First-principles data

1. 2H-gallium(III) phosphide: PBE unit cell volume 83.45 Å³, number of atoms in the cell 4
2. B₂O₃ (boron trioxide) (space group Cc): r2SCAN unit cell volume (40 atoms) 423.2 Å³, volume per atom 10.58 Å³
3. NaAuGe (space group Pnma): r2SCAN unit cell volume 242.3 Å³, number of atoms in the cell 12
4. AlBP₂ (space group Pmn2₁): PET-OMat-S (machine-learned potential) unit cell volume (8 atoms) 127.2 Å³
5. Mo₅W₄ (space group P3̄m1): r2SCAN unit cell volume (Z = 1) 142.3 Å³
6. In2GaSb3 (space group P3m1): PBEsol unit cell volume 195.8 Å³, number of atoms in the cell 6
7. LaIr3B (space group Cm): r2SCAN unit cell volume 949.8 Å³, number of formula units Z 12, volume per atom 15.83 Å³
8. C49 titanium digermanide: PBE unit cell volume (12 atoms) 196.6 Å³
9. ZnHg₃Se₄ (space group P4̄3m): PBE unit cell volume 230.8 Å³, number of formula units Z 1, volume per atom 28.85 Å³
10. RuIr (space group Pmma): r2SCAN unit cell volume 55.37 Å³, number of atoms in the cell 4
11. calcite lutetium borate: SevenNet-l3i5 (machine-learned potential) unit cell volume (hexagonal axes, Z = 6) 340.6 Å³
12. Lu3Mg2N4 (space group R-3m): PBEsol unit cell volume (hexagonal axes) 341.0 Å³, number of atoms in the cell 27